DFT results

When LaPdP (#216) is calculated with DFT (PBEsol), the conventional cell volume (Z = 4) is 265.9 Å³.

We ran PET-OMAD-S (machine-learned potential) on hexagonal Na3Sb (P63/mmc) and found that its conventional cell volume (8 atoms) is 231.2 Å³.

When Cu2In2STe2Se (P1) is calculated with r2SCAN meta-GGA, the unit cell volume is 210.8 Å³, the number of atoms in the cell is 8 and the volume per atom is 26.35 Å³.

When CoPdRhS4 (#74) is calculated with r2SCAN meta-GGA, the volume of the unit cell is 460.3 Å³ and the number of formula units Z is 4.